| Formula | Theory | Remark | Result |
|---|---|---|---|
| Pbam Ca2SnO4(010) on R-3m NaLuS2(0001) | r²SCAN+rVV10 with HSE06 band edges | - | valence band lineup (Ca₂SnO₄ measured from NaLuS₂) -1.03 eV; conduction band lineup (Ca₂SnO₄ measured from NaLuS₂) 0.20 eV |
| Cmcm KCuO2(110) on P-3m1 HfS2(0001) | r²SCAN+rVV10 with HSE06 band edges | - | valence band lineup (KCuO₂ measured from HfS₂) 0.33 eV; conduction band lineup (KCuO₂ measured from HfS₂) 1.42 eV |
| R3̄m CaCN₂(112̄0)/R3̄m SrCN₂(011̄2) heterojunction | r²SCAN+rVV10 with HSE06 band edges | - | valence band lineup (CaCN₂ measured from SrCN₂) 0.167 eV; conduction band lineup (CaCN₂ measured from SrCN₂) 0.613 eV |
| Fm-3m CaSe(100) on Pmn21 Cu2CdSiSe4(010) | r²SCAN+rVV10 with HSE06 band edges | - | valence band lineup (CaSe measured from Cu₂CdSiSe₄) 0.01 eV; conduction band lineup (CaSe measured from Cu₂CdSiSe₄) 1.28 eV |
| Fd-3m ZnAl2S4(111) on P63/mmc MoTe2(0001) | r²SCAN+rVV10 with HSE06 band edges | - | valence band lineup (ZnAl₂S₄ measured from MoTe₂) -0.169 eV; conduction band lineup (ZnAl₂S₄ measured from MoTe₂) 2.04 eV |
| P63cm GdInO3(11-20) on P-4m2 Ga2AsP(100) [zincblende (110)] | r²SCAN+rVV10 with HSE06 band edges | 4f levels left out | valence band lineup (GdInO₃ measured from Ga₂AsP) -2.49 eV; conduction band lineup (GdInO₃ measured from Ga₂AsP) -0.71 eV |
| F4̄3m BeTe(110)/Fd3̄m Si(110) heterojunction, coincidence cell 3 | HSE06 hybrid DFT | this method missed its lab check | valence band lineup (BeTe measured from Si) -0.25 eV; conduction band lineup (BeTe measured from Si) 1.00 eV |
| Pnnm InS(100)/R3̄c LaAlO₃(101̄4) heterojunction | r²SCAN+rVV10 with HSE06 band edges | - | valence band lineup (InS measured from LaAlO₃) 1.46 eV; conduction band lineup (InS measured from LaAlO₃) -1.90 eV |
| Cmc2₁ Zn₂PN₃(100)/R3m InGaZnO₄(112̄0) heterojunction | r²SCAN+rVV10 with HSE06 band edges | - | valence band lineup (Zn₂PN₃ measured from InGaZnO₄) 1.36 eV; conduction band lineup (Zn₂PN₃ measured from InGaZnO₄) 2.58 eV |
| Fm3̄m Ar(100)/P4₂/mnm SnO₂(100) heterojunction, coincidence cell 2 | r²SCAN+rVV10 with HSE06 band edges | - | valence band lineup (Ar measured from SnO₂) -2.01 eV; conduction band lineup (Ar measured from SnO₂) 5.55 eV |
| Fm3̄m PbSe(111)/Pnma SrH₂(001) heterojunction | r²SCAN+rVV10 with HSE06 band edges | - | valence band lineup (PbSe measured from SrH₂) 1.88 eV |
| I4̄2d MgGeAs₂(100)/I4̄2d MgGeP₂(100) heterojunction, coincidence cell 3 | HSE06 hybrid DFT | not checked against measurements | valence band lineup (MgGeAs₂ measured from MgGeP₂) 0.48 eV; conduction band lineup (MgGeAs₂ measured from MgGeP₂) -0.07 eV |
| Pbam PbZrO3(001) on Pnnm RuP2(101) | r²SCAN+rVV10 with HSE06 band edges | - | valence band lineup (PbZrO₃ measured from RuP₂) -1.90 eV; conduction band lineup (PbZrO₃ measured from RuP₂) 0.591 eV |
| P42/mnm SnO2(100) on Pnma YScO3(001) | r²SCAN+rVV10 with HSE06 band edges | - | valence band lineup (SnO₂ measured from YScO₃) 0.140 eV; conduction band lineup (SnO₂ measured from YScO₃) -3.31 eV |
| Fm-3m NaBr(100) on Fm-3m RbH(100) | r²SCAN+rVV10 with HSE06 band edges | - | valence band lineup (NaBr measured from RbH) -0.834 eV; conduction band lineup (NaBr measured from RbH) 0.602 eV |
| P4̄m2 Ga₂AsP(112) [zincblende (110)]/R3c BiAlO₃(112̄0) heterojunction | r²SCAN+rVV10 with HSE06 band edges | - | valence band lineup (Ga₂AsP measured from BiAlO₃) 2.45 eV; conduction band lineup (Ga₂AsP measured from BiAlO₃) 0.525 eV |